DFT results

rhombohedral NbAl$_{5}$ [R-3c, #167] was studied in LDA, where its volume of the unit cell (hexagonal axes, 36 atoms) equals 565.7 Å³ and its volume per atom equals 15.71 Å³.

Within r2SCAN, cubic IrGe$_{2}$ [Fm-3m, #225] is found to have a volume of the unit cell (12 atoms) of 207.6 Å³.

rhombohedral Ra$_{5}$Bi$_{2}$O$_{9}$Cl$_{2}$ [R-3m, #166] was studied in r2SCAN, where its volume of the unit cell (hexagonal axes, 54 atoms) equals 1266 Å³ and its volume per atom equals 23.45 Å³.

Within rVV10, monoclinic N$_{2}$Se$_{3}$O$_{2}$ [C2/c, #15] (remark: doubtful) is found to have a volume of the unit cell of 504.1 Å³ and a number of atoms in the cell of 28.

CoPt [Pm-3m] was studied in EAM (force field), where its volume of the unit cell (Z = 1) equals 24.86 Å³.

Within PBEsol, TaRu3Al2 [Cmmm] is found to have a volume of the unit cell of 167.8 Å³ and a number of atoms in the cell of 12.

orthorhombic Ba$_{2}$Pd$_{3}$Sn$_{5}$ [Ibam, #72] was studied in r2SCAN, where its volume of the unit cell (Z = 4) equals 1022 Å³ and its volume per atom equals 25.55 Å³.

monoclinic C$_{6}$H$_{4}$N$_{6}$O$_{8}$Pb$_{3}$ [C2/c, #15] was studied in r2SCAN+rVV10, where its volume of the unit cell equals 1189 Å³, its number of atoms in the cell equals 108 and its volume per atom equals 11.01 Å³.